{"compound": "C₆H₆Cl₂CuN₄", "space_group": "P2₁", "method": "r2SCAN+rVV10", "formation energy per atom [eV per atom]": -0.19}
{"compound": "CrMg₃N₄", "space_group": "Pmn2₁", "method": "r2SCAN + SOC", "hole-band spin splitting [meV]": 0.00, "conduction band spin-splitting energy [meV]": 0.00}
{"compound": "BiNdSr₂O₆", "space_group": "P2₁/c", "system": "temperature: 300 K", "method": "r²SCAN", "κ_lat (a axis) [W m-1 K-1]": 2.5, "lattice contribution to the b-axis thermal conductivity [W m-1 K-1]": 2.4, "lattice thermal conductivity along the c axis [W m-1 K-1]": 2.4}
{"compound": "KHgPdF6", "space_group": "C2", "method": "r²SCAN", "Curie–Weiss θ [K]": 0.60}
{"compound": "V₂CrAg₂S₆", "space_group": "C2/m", "method": "HSE06", "calculated minimum direct band gap [eV]": 1.03}
{"compound": "Mn₅ZnCl₁₂", "space_group": "C2/m", "method": "r2SCAN+U+rVV10", "magnetisation μ0M [T]": 0.14}
{"compound": "Ag2GeSe2S", "space_group": "Cmc21", "method": "r2SCAN+rVV10", "shear modulus μ [GPa]": 12.8, "elastic modulus [GPa]": 35.5, "Poisson ratio (ν)": 0.39, "theoretical density [g/cc]": 5.54, "inverse volume compressibility [GPa]": 49.5, "A^U": 0.46}
{"compound": "Al₄Sc₅", "space_group": "P6₃/mcm", "method": "r²SCAN", "average interband ε2 from 800 to 2500 nm": 43.5, "⟨σ_abs⟩/V over the 700–1350 nm band for a small sphere in H₂O [μm² per μm³]": 5.2, "⟨σ_abs⟩/V over the 400–700 nm band for a small sphere in H₂O [μm² per μm³]": 21.8}